{"formula": "BiCuSrSe3", "sg": "P21/m", "xc": "PET-OMat-S+D3(BJ) (machine-learned potential)", "unit cell volume [Å³]": 307.6, "number of atoms in the cell": 12}